Formula	Symmetry	System	Functional	Result
PtCoIr2	P4mm, #99	ferromagnetic alignment	LDA	mean density of states in a window of roughly ±0.4 eV centred on EF 1.181 states/eV per atom; spin polarisation of the electronic states near the Fermi level -11.19 %; largest atomic spin magnetic moment 1.232 Bohr magnetons
In6Ag6Ca	C2/m, #12	neutral In vacancy (site 2 of 3), 26-site supercell	GGA-PBEsol	mean density of states in a window of roughly ±0.4 eV centred on EF 0.366 states/eV per atom
Pd12Nb3Ti	P-3m1, #164	-	HSE06	mean density of states in a window of roughly ±0.4 eV centred on EF 0.598 states/eV per atom
B2 AlPt	Pm-3m, #221	-	GGA-PBEsol	mean density of states in a window of roughly ±0.4 eV centred on EF 0.345 states/eV per atom